[Boltzmann equation in r²SCAN] ordered CdTe0.75Se0.25 in Pmm2: off-diagonal fraction κOD/κL at 300 K (BTE, r2SCAN) = 2.38 %, ratio of largest to smallest principal lattice thermal conductivity at 300 K from the phonon Boltzmann equation at the r²SCAN level = 1.06, lattice thermal conductivity along the least conductive direction at 300 K (BTE, r2SCAN) = 4.07 W/mK, average frequency-normalised phonon linewidth at 300 K (Boltzmann transport, r2SCAN) = 2.82 %, r²SCAN-calculated mean κph at 300 K = 4.21 W/mK
[Boltzmann equation in r²SCAN] strontium tantalum oxide (SrTa4O11) in P6_322: off-diagonal fraction κOD/κL at 300 K (BTE, r2SCAN) = 31.05 %, ratio of largest to smallest principal lattice thermal conductivity at 300 K from the phonon Boltzmann equation at the r²SCAN level = 1.77, lattice thermal conductivity along the least conductive direction at 300 K (BTE, r2SCAN) = 1.74 W/mK, average frequency-normalised phonon linewidth at 300 K (Boltzmann transport, r2SCAN) = 4.70 %, r²SCAN-calculated mean κph at 300 K = 2.19 W/mK
[Boltzmann equation in r²SCAN+rVV10] ilmenite TiSnO3: off-diagonal fraction κOD/κL at 300 K (BTE, r2SCAN) = 3.14 %, average frequency-normalised phonon linewidth at 300 K (Boltzmann transport, r2SCAN) = 3.17 %, direction-averaged lattice thermal conductivity κL at 300 K from dispersion-corrected r2SCAN = 10.6 W/mK
[Boltzmann equation in r²SCAN] lanthanum aluminum telluride (La3AlTe6) in Cmc2_1: off-diagonal fraction κOD/κL at 300 K (BTE, r2SCAN) = 9.00 %, ratio of largest to smallest principal lattice thermal conductivity at 300 K from the phonon Boltzmann equation at the r²SCAN level = 1.25, lattice thermal conductivity along the least conductive direction at 300 K (BTE, r2SCAN) = 1.20 W/mK, r2SCAN average phonon linewidth-to-frequency ratio at 300 K = 1.3 %, lattice thermal conductivity (κxx + κyy + κzz)/3 at 300 K (r2SCAN, BTE) = 1.40 W/mK
[Boltzmann equation in r²SCAN+rVV10] yttrium gold telluride (Y4AuTe3) in Cmmm: off-diagonal fraction κOD/κL at 300 K (BTE, r2SCAN) = 3.34 %, average frequency-normalised phonon linewidth at 300 K (Boltzmann transport, r2SCAN) = 0.87 %
[Boltzmann equation in r²SCAN] rock-salt ScN: off-diagonal fraction κOD/κL at 300 K (BTE, r2SCAN) = 0.46 %, ratio of largest to smallest principal lattice thermal conductivity at 300 K from the phonon Boltzmann equation at the r²SCAN level = 1.00, lattice thermal conductivity along the least conductive direction at 300 K (BTE, r2SCAN) = 39.38 W/mK, average frequency-normalised phonon linewidth at 300 K (Boltzmann transport, r2SCAN) = 1.26 %, r²SCAN-calculated mean κph at 300 K = 39.4 W/mK [observed: thermal conductivity = 27.9 W/(m K) (cubic)]
[Boltzmann equation in r²SCAN] scandium aluminum oxide (Sc4Al4O11) in P1: off-diagonal fraction κOD/κL at 300 K (BTE, r2SCAN) = 7.21 %, ratio of largest to smallest principal lattice thermal conductivity at 300 K from the phonon Boltzmann equation at the r²SCAN level = 1.17, lattice thermal conductivity along the least conductive direction at 300 K (BTE, r2SCAN) = 8.72 W/mK, average frequency-normalised phonon linewidth at 300 K (Boltzmann transport, r2SCAN) = 1.27 %, lattice thermal conductivity (κxx + κyy + κzz)/3 at 300 K (r2SCAN, BTE) = 9.28 W/mK
[Boltzmann equation in r²SCAN] ordered ZnSiAs0.5P1.5 in C2: off-diagonal fraction κOD/κL at 300 K (BTE, r2SCAN) = 0.35 %, ratio of largest to smallest principal lattice thermal conductivity at 300 K from the phonon Boltzmann equation at the r²SCAN level = 1.22, lattice thermal conductivity along the least conductive direction at 300 K (BTE, r2SCAN) = 20.55 W/mK, average frequency-normalised phonon linewidth at 300 K (Boltzmann transport, r2SCAN) = 0.71 %, lattice thermal conductivity (κxx + κyy + κzz)/3 at 300 K (r2SCAN, BTE) = 23.11 W/mK
[Boltzmann equation in r²SCAN] strontium lutetium oxide (SrLu2O4) in Cmcm: off-diagonal fraction κOD/κL at 300 K (BTE, r2SCAN) = 3.70 %, lattice thermal conductivity anisotropy κ_max/κ_min at 300 K (r2SCAN) = 1.96, smallest principal value of the lattice thermal conductivity tensor at 300 K calculated with the r²SCAN functional = 6.34 W/mK, r2SCAN average phonon linewidth-to-frequency ratio at 300 K = 1.9 %, lattice thermal conductivity (κxx + κyy + κzz)/3 at 300 K (r2SCAN, BTE) = 8.91 W/mK
[Boltzmann equation in r²SCAN] La4O4SeS2 in Amm2: off-diagonal fraction κOD/κL at 300 K (BTE, r2SCAN) = 3.02 %, ratio of largest to smallest principal lattice thermal conductivity at 300 K from the phonon Boltzmann equation at the r²SCAN level = 2.07, lattice thermal conductivity along the least conductive direction at 300 K (BTE, r2SCAN) = 3.87 W/mK, r2SCAN average phonon linewidth-to-frequency ratio at 300 K = 1.7 %, r²SCAN-calculated mean κph at 300 K = 6.28 W/mK
[Boltzmann equation in r²SCAN] Cu2CdGeTeS3 in Cm: off-diagonal fraction κOD/κL at 300 K (BTE, r2SCAN) = 2.66 %, ratio of largest to smallest principal lattice thermal conductivity at 300 K from the phonon Boltzmann equation at the r²SCAN level = 1.17, lattice thermal conductivity along the least conductive direction at 300 K (BTE, r2SCAN) = 3.19 W/mK, average frequency-normalised phonon linewidth at 300 K (Boltzmann transport, r2SCAN) = 2.82 %, r²SCAN-calculated mean κph at 300 K = 3.52 W/mK
[Boltzmann equation in r²SCAN+rVV10] HfGeTe4 in Cmc2_1: off-diagonal fraction κOD/κL at 300 K (BTE, r2SCAN) = 1.00 %, ratio of largest to smallest principal lattice thermal conductivity at 300 K from the phonon Boltzmann equation at the r²SCAN level = 6.67, minimum over directions of the lattice thermal conductivity (LTC) at 300 K using r²SCAN with a dispersion correction = 0.96 W/mK, mean relative phonon linewidth at 300 K (dispersion-corrected r2SCAN) = 1.3 %, lattice thermal conductivity (κxx + κyy + κzz)/3 at 300 K (r2SCAN, BTE) = 3.27 W/mK